Calculations on Ba3VO5 in I4/mcm with r²SCAN+U yield a magnetic moment per atom of 0.00 μB/atom.
Calculations on KCdCrBr$_6$ in P312 (biaxially strained by +0.5% in the (0001) plane) with HSE06 yield a magnetic moment per atom of 0.33 μB/atom.